Computed values

Crystal; Symmetry; Theory; Remark; Result; measured
Cs₂BaPu₂O₇; #139; DFT-r2SCAN; -; "formation energy relative to the convex hull 0.0 meV/atom; E_coh 5.32 eV per atom; mass per unit volume 7.39 g cm⁻³; formation energy E_f calculated with spin–orbit coupling (SOC) -2.893 eV per atom"; -
BiBO₃; #13; DFT-r2SCAN; -; "formation energy relative to the convex hull 24 meV/atom; E_coh 5.36 eV per atom; mass per unit volume 6.86 g cm⁻³; formation energy E_f calculated with spin–orbit coupling (SOC) -1.856 eV per atom"; -
Ca3CdBr8; R-3m; r²SCAN+rVV10; -; "formation energy relative to the convex hull 8 meV/atom; E_coh 3.63 eV per atom; mass per unit volume 3.87 g cm⁻³"; -
ordered K₀.₅Li₀.₅BiF₄; #2; DFT-r2SCAN; -; "formation energy relative to the convex hull 69 meV/atom; E_coh 3.90 eV per atom; mass per unit volume 5.58 g cm⁻³; formation energy E_f calculated with spin–orbit coupling (SOC) -2.634 eV per atom"; -
Na₄Cd₂Si₃O₁₀; #15; DFT-r2SCAN; -; "formation energy relative to the convex hull 0.0 meV/atom; E_coh 4.95 eV per atom; mass per unit volume 3.71 g cm⁻³"; density 3.71 g/cm³ (X-ray diffraction)
Mn(PO₄)F; #14; r²SCAN+U; -; "formation energy relative to the convex hull 31 meV/atom; mass per unit volume 3.49 g cm⁻³"; -
CoCl2·4H2O; P21/c; r²SCAN+U+rVV10; -; "formation energy relative to the convex hull 0.0 meV/atom; mass per unit volume 2.30 g cm⁻³"; -
YScO₂S; #11; DFT-r2SCAN; -; "formation energy relative to the convex hull 51 meV/atom; E_coh 6.73 eV per atom; mass per unit volume 3.95 g cm⁻³"; -
CaGeIrO6; P-31c; DFT-r2SCAN; -; "formation energy relative to the convex hull 12 meV/atom; E_coh 5.06 eV per atom; mass per unit volume 6.00 g cm⁻³; formation energy E_f calculated with spin–orbit coupling (SOC) -1.726 eV per atom"; -
BaCaBiAmO₆; #2; DFT-r2SCAN; -; "formation energy relative to the convex hull 62 meV/atom; E_coh 5.08 eV per atom; mass per unit volume 7.62 g cm⁻³; formation energy E_f calculated with spin–orbit coupling (SOC) -2.515 eV per atom"; -
K₂PmTbSe₄; #10; r²SCAN+rVV10; 4f levels left out; "formation energy relative to the convex hull 2 meV/atom; mass per unit volume 4.94 g cm⁻³"; -
CsKNbSe2S; C2/m; r²SCAN+rVV10; -; "formation energy relative to the convex hull 44 meV/atom; E_coh 4.17 eV per atom; mass per unit volume 3.71 g cm⁻³"; -